Computed values

thallium copper tantalum sulfide (Tl3Cu3Ta2S8) (C2), manganese substitutional on tantalum, growth conditions most conducive to defect formation | r²SCAN+rVV10 with HSE06 band edges | formation energy with Fermi level at valence band top (charge -1) 1.89 eV | formation energy with Fermi level at valence band top (charge -2) 3.43 eV | formation energy with Fermi level at valence band top (charge -3) 5.18 eV
perovskite LuMnO3 | r²SCAN+U | Curie temperature 89 K | mean field temperature 140 K | Curie Weiss temperature 140 K | magnon bandwidth 38 meV | spin wave stiffness 32 meV Å² | exchange stiffness 0.94 pJ/m